Formula & Space group & Case & Method & Remark & Result \\
\hline
CuCo$_{2}$O$_{4}$ & I4$_{1}$/amd & - & r2SCAN+U & - & rigidity modulus 91 GPa; modulus of elasticity 239 GPa \\
KYb(SO4)2 & P-1 & - & r2SCAN & - & magnetisation μ$_{0M}$ 0.074 T \\
Na2PbNpS4 & P2/m & - & r2SCAN & - & ΔE$_{f}$ -1.46 eV/atom \\
Cs$_{3}$KMn$_{2}$Br$_{9}$ & P-3m1 & - & r2SCAN+U+rVV10 & - & free-carrier plasma frequency 0.69 eV; √⟨v_F²⟩ 2.01 ×10⁵ m/s; ρλ 222 ×10⁻¹⁶ Ω m²; lowest plasma frequency ω$_{p}$ 0.36 eV; max. plasma freq. 0.81 eV; figure of merit ρλ along the optimal transport axis 170 ×10⁻¹⁶ Ω m² \\
CoNi3 & R-3m & - & PET-OMat-S (machine-learned potential) & - & lowest zone-centre optic mode frequency (negative when imaginary) 105.4 1/cm \\
Ga$_{3}$AlPSb$_{3}$ & Cm & biaxially strained by -2% in the (010) plane & r2SCAN & without LO-TO splitting & highest Γ-point phonon frequency 412 1/cm \\
CaY$_{2}$Si$_{2}$S$_{8}$ & Cc & - & r2SCAN & - & elastic constant C$_{11}$ 72.5 GPa; elastic constant C$_{12}$ 24.5 GPa; elastic constant C$_{13}$ 37.5 GPa; elastic constant C$_{22}$ 63.4 GPa; elastic constant C$_{23}$ 34.0 GPa; elastic constant C$_{33}$ 96.3 GPa \\
PbBiF$_{5}$ & P1 & - & r2SCAN & - & hole effective mass along a direction 19° from [1−10] 3.0 m0; effective hole mass at 26 degrees from the direction perpendicular to the a–c plane 4.4 m0; hole eff. mass (16° from c) 8.4 m0 \\
amorphous ZrO2 & - & interstitial Ni, mean over sites & HSE06 & this method failed its lab check; a learned potential made the glass & (+3/+2) thermodynamic transition level above the valence band edge 0.77 eV; (+3/+2) thermodynamic transition level below the conduction band edge 4.44 eV; (+2/+1) thermodynamic transition level above the valence band edge 2.97 eV; (+2/+1) thermodynamic transition level below the conduction band edge 2.24 eV; (+1/0) thermodynamic transition level above the valence band edge 4.25 eV; (+1/0) thermodynamic transition level below the conduction band edge 0.95 eV \\
paratellurite (TeO$_{2}$) & - & - & r2SCAN & - & avg. Bader vol. (Te) 16.6 Å3; avg. Bader vol. (O) 14.3 Å3 \\
Ca$_{2}$RhTaO$_{6}$ & P2$_{1}$/c & - & r2SCAN & - & elastic constant C$_{11}$ 283 GPa; elastic constant C$_{12}$ 173 GPa; elastic constant C$_{13}$ 97.5 GPa; elastic constant C$_{22}$ 309 GPa; elastic constant C$_{23}$ 97.4 GPa; elastic constant C$_{33}$ 366 GPa \\
Zr3Rh2 & P4/mmm & - & r2SCAN & - & real part of the dielectric function at 633 nm -7.4; ε″(633 nm) 16 \\
NiSe$_{3}$O$_{9}$ & Cc & - & HSE06 & - & magnitude of the largest Ni magnetic moment within atomic spheres 1.74 Bohr magnetons \\
1T-VS2 & P-3m1 & at 3 GPa & r2SCAN & - & near-Fermi-level density of states (DOS, window half-width ≈ 0.2 eV) 0.693 states/eV per atom; avg. Fermi velocity v$_{F}$ 3.319 10⁵ m/s \\
Zr$_{2}$TiTe$_{6}$ & C2/m & - & r2SCAN+rVV10 & - & elastic constant C$_{46}$ 8.9 GPa \\
NbW3S8 & Pmm2 & - & r2SCAN+rVV10 & - & mean atomic volume 18.4 Å^3/atom \\